At the r2SCAN level, La9YMg2 [P4/mmm] shows an EFG asymmetry parameter η at the Mg site of 0.00. According to PET-OMAD-S (machine-learned potential), AgAlSnS₄ [C2] (remark: without LO-TO splitting) has a highest-frequency Γ mode without LO–TO splitting of 451 cm⁻¹. At the r2SCAN level, NbRu₆Al₅ [Immm] shows a ΔEf of -0.73 eV per atom. According to r2SCAN+U+rVV10, CsMnI₃ (cesium manganese iodide) [P6₃/mmc] has an energy above the convex hull of 0.0 meV/atom, a crystal density of 4.76 g/cm3 and a formation energy E_f calculated with spin–orbit coupling (SOC) of -1.242 eV per atom. At the r2SCAN with HSE06 band edges level, La on Ag's site in La3AgSiS7 [P63] (in the growth that favours it most) (remark: further charges may be stable) shows a ΔEf(q = +2) with the Fermi energy at the VBM of -1.18 eV. At the HSE06 level, Y₂ZnPt₃ [R3̄m] (lattice parameters set to Y₂ZnNi₃ values) shows a calculated E_gap of 0.00 eV. At the r2SCAN+U level, Cu₄OF₅ [P2/c] shows a Vzz at the O nucleus of -2.31 ×10²¹ V/m², an EFG asymmetry parameter η at the O site of 0.17, an O quadrupolar coupling constant CQ (absolute value) of 1.43 MHz and a position of the highest-frequency peak in the oxygen NQR spectrum of 0.427 MHz. At the r2SCAN level, lanthanum in molybdenum at 900 K shows a grain boundary segregation free energy of -2.092 eV, a segregation energy at the most favourable site of -2.515 eV and a change in crystal volume due to one solute atom of 8.860 Å^3. At the r2SCAN level, TaW3 [Cmcm] shows an interband ε2 at 0.5 eV of 44, an interband ε2 at 0.75 eV of 31, an interband ε2 at 1 eV of 32, an interband ε2 at 1.25 eV of 34, an interband ε2 at 1.5 eV of 31 and an interband ε2 at 2 eV of 20. At the r2SCAN level, AcSBr [P4/nmm] shows a unit cell dimension a of 5.127 Å, a length of lattice vector c of 7.339 Å, a crystal density of 5.836 g/cm3, an average distance from each atom to its closest neighbor of 3.099 Å, a shortest S–X distance (X in the first shell) of 2.969 Å and a maximum distance from S to its first-shell neighbors of 2.969 Å. According to r2SCAN+rVV10, marcasite-type OsSb₂ (010) with a tetragonal InGaAs₂ (100) [zincblende (110)] overlayer has an interface separation energy of 1.42 J m⁻², a minimum distance across the interface d_min of 2.55 Å and an interface dipole potential of 0.0994 eV. At the r2SCAN level, Ti₄Rh₂In₅ [P2/m] shows a C44 of 63.0 GPa, a C55 of 45.3 GPa, a C66 of 64.7 GPa, a C15 of -17.6 GPa and a C35 of 1.0 GPa.